Q: What does r²SCAN give for NaPrP$_2$S$_6$ [P2$_1$/c]?
A: The effective mass of electrons is 3.30 m0.

Task: estimate the r²SCAN result for K$_2$Al$_2$Sb$_2$O$_7$ [P$\bar{3}$m1].
Answer: electric field gradient V$_{zz}$ at K 0.94 ×10²¹ V/m², EFG asymmetry (K) 0.00, abs(C$_Q$) for K 1.37 MHz, highest nuclear quadrupole resonance frequency of potassium 0.685 MHz, electric field gradient V$_{zz}$ at Al -0.57 ×10²¹ V/m² and EFG asymmetry (Al) 0.00

Task: estimate the r2SCAN+rVV10 result for GaSiS$_3$ [P$\bar{3}$1m].
Answer: root-mean-square displacement of Ga along one axis at 298 K 0.118 Å, root-mean-square displacement of Si along one axis at 298 K 0.097 Å and root-mean-square displacement of S along one axis at 298 K 0.103 Å

Task: estimate the TM result for FeIr$_3$ [I4/mmm].
Answer: ΔH$_f$ -0.05 eV/atom

Q: What does PET-OMat-S+D3(BJ) (machine-learned potential) give for MgVPO$_2$F$_8$ [Cm] (remark: without LO-TO splitting)?
A: The highest-frequency Γ mode without LO–TO splitting is 1294 cm⁻¹.

Task: estimate the r2SCAN with the gap of HSE06, with independent particles result for lithium borocarbide [P6$_3$/mmc].
Answer: n$_{max}$ at 1310 nm 3.34

Task: estimate the r²SCAN result for V$_4$W$_4$Mo$_5$ [C2/m].
Answer: absorption cross section per unit volume of a small sphere in water from 400 to 700 nm 10 μm²/μm³ and absorption cross section per unit volume of a small sphere in water from 700 to 1350 nm 3.9 μm²/μm³

Task: estimate the r2SCAN+U result for V$_4$O$_5$F$_7$ [P1].
Answer: splitting between the top valence band and the next same-spin band 0.13 eV

Task: estimate the r²SCAN result for Mg$_3$Rh$_4$As [I4/mmm].
Answer: interband imaginary permittivity ε″ at 0.5 eV 24, interband imaginary permittivity ε″ at 0.75 eV 24, interband imaginary permittivity ε″ at 1 eV 27, interband imaginary permittivity ε″ at 1.25 eV 23, interband imaginary permittivity ε″ at 1.5 eV 23 and interband imaginary permittivity ε″ at 2 eV 23

Task: estimate the PET-MAD-S 1.6+D3(BJ) (machine-learned potential) result for FrLiCdTeSe [C2221] (remark: without LO-TO splitting).
Answer: highest-frequency Γ mode without LO–TO splitting 311 cm⁻¹

Task: estimate the r²SCAN result for HfO(SO4) [Pnma].
Answer: electric field gradient V$_{zz}$ at Hf 16.5 ×10²¹ V/m², EFG asymmetry (Hf) 0.40, abs(C$_Q$) for Hf 1346 MHz, highest nuclear quadrupole resonance frequency of hafnium 284 MHz, electric field gradient V$_{zz}$ at S -1.12 ×10²¹ V/m² and EFG asymmetry (S) 0.94

Q: What does r²SCAN give for RbCuO$_2$ [Cmcm]?
A: The average QTAIM charge of Rb is 0.86 e, the average QTAIM charge of Cu is 1.22 e and the average QTAIM charge of O is -1.04 e.

Q: What does HSE give for Ba$_2$YPuO$_6$ [C2/m]?
A: The calculated direct band gap is 3.11 eV.

Task: estimate the r2SCAN+U result for Ce$_3$NbO$_7$ [Cmcm].
Answer: net magnetic moment μ 0.00 μB per atom

Task: estimate the r²SCAN result for Cu$_5$ZnSi [Cmcm].
Answer: interband imaginary permittivity ε″ at 3 eV 10 and interband imaginary permittivity ε″ at 5 eV 6.5

Q: What does r2SCAN+U shifted to the HSE06 gap give for Ni$_2$Fe$_3$V(PO$_4$)$_6$ [R3]?
A: The calculated absorption onset energy minus bandgap is 0.13 eV, the lowest photon energy with direct absorption coefficient α$_{dir}$ ≥ 10 μm⁻¹ is 2.88 eV, the α$_{dir}$(589 nm) is 0.00 per μm and the theoretical maximum power conversion efficiency of a 0.5 μm thick solar cell from direct absorption is 8.5 %.

Q: What does r2SCAN with spin–orbit coupling give for K$_{10}$O$_3$I$_4$ [I4/mmm]?
A: The spin splitting of the valence band is 0.00 meV, the linear spin-splitting coefficient for holes is 0.00 eV Å, the energy separation of the spin-split conduction bands is 0.00 meV and the spin-splitting coefficient α for conduction electrons is 0.00 eV Å.

Task: estimate the r2SCAN+rVV10 result for La$_3$GaN [Imma].
Answer: reflectance at 450 nm 52 %, reflectance at 550 nm 51 %, reflectance at 633 nm 57 % and reflectance at 650 nm 57 %

Task: estimate the r2SCAN shifted to the HSE06 gap result for SrNb2O6 [P-31m].
Answer: refractive index at 589 nm (E ⊥ c) 2.13 and real part of the refractive index for E ∥ c at 589 nm 1.98

Q: What does r²SCAN give for CeHS [P6$_3$/mmc]?
A: The m$_h$* (ab plane) is 8.7 m0 and the c-axis hole mass m$_h$,c is 3.5 m0.

Q: What does r2SCAN+U give for MnTaO$_4$ [P2/c]?
A: The effective electron mass at 13° to the [10$\bar{1}$] direction is 1.1 m0, the effective electron mass at 17° to the [101] direction is 2.2 m0 and the m$_e$* along b is 2.5 m0.

Task: estimate the r²SCAN result for La$_2$MgPd$_4$Ga$_3$ [P$\bar{4}$m2].
Answer: L* (CIELAB colour) 78, a* value 0.00, colour coordinate b* 9 and chroma (C*$_{ab}$) 9

Q: What does rSCAN give for Nb$_2$CrB$_6$ [P6/mmm] (using the V$_2$CrB$_6$ cell parameters)?
A: The net magnetic moment μ is 0.22 μB per atom.

Q: What does HSE give for Cd4Sn3S7 [Imm2] (remark: doubtful: it includes the strain energy of another functional's geometry)?
A: The ΔH$_f$ is -0.50 eV/atom.